Computed values

According to PBE, rock-salt GeSe [Fm-3m] has a volume of the conventional unit cell (Z = 4) of 181.3 Å³ and a volume per atom of 22.66 Å³. According to r2SCAN, NaNi2S3 [P-3m1] has a volume of the conventional unit cell of 218.6 Å³, a number of atoms in the cell of 12 and a volume per atom of 18.22 Å³. At the r2SCAN+rVV10 level, Al2Sn3N4 [P3m1] shows a volume of the conventional unit cell of 1220 Å³ and a number of atoms in the cell of 72. According to rigid-ion Morse (force field), rutile GeO2 [P42/mnm] has a volume of the conventional unit cell of 56.42 Å³ and a number of atoms in the cell of 6. According to r2SCAN, SrMgZn2H4F4 [#65] has a volume of the conventional unit cell of 287.2 Å³, a number of formula units Z of 2 and a volume per atom of 11.97 Å³. According to r2SCAN, Re4TcC3 [#63] has a volume of the conventional unit cell of 714.9 Å³ and a number of formula units Z of 8. At the PBE level, K2TaNbO6 [#163] shows a volume of the conventional unit cell of 316.6 Å³ and a number of formula units Z of 2. According to r2SCAN+rVV10, AgBCl4 [P-42c] has a volume of the conventional unit cell of 308.0 Å³, a number of formula units Z of 2 and a volume per atom of 25.67 Å³. At the PBEsol level, AuCu [I41/amd] shows a volume of the conventional unit cell of 114.6 Å³, a number of formula units Z of 4 and a volume per atom of 14.32 Å³. At the r2SCAN level, Hg2MgTe3 [#44] shows a volume of the conventional unit cell of 418.7 Å³, a number of formula units Z of 2 and a volume per atom of 34.90 Å³. According to PBEsol, BaZnGa2Ge [I-4m2] has a volume of the conventional unit cell (10 atoms) of 215.1 Å³. At the r2SCAN level, Ti2IrNiSi2 [#31] shows a volume of the conventional unit cell of 165.6 Å³ and a number of formula units Z of 2. At the MACE-MPA-0 (machine-learned potential) level, lanthanum scandate [#156] shows a volume of the conventional unit cell (Z = 1) of 71.29 Å³. According to r2SCAN, Y4CoTe [#62] has a volume of the conventional unit cell (24 atoms) of 631.0 Å³ and a volume per atom of 26.29 Å³. At the rVV10 level, hafnium disulphide [#166] shows a volume of the conventional unit cell (hexagonal axes) of 209.1 Å³ and a number of formula units Z of 3. At the LDA level, InAlP2 [P3m1] shows a volume of the conventional unit cell of 179.0 Å³, a number of formula units Z of 2 and a volume per atom of 22.37 Å³.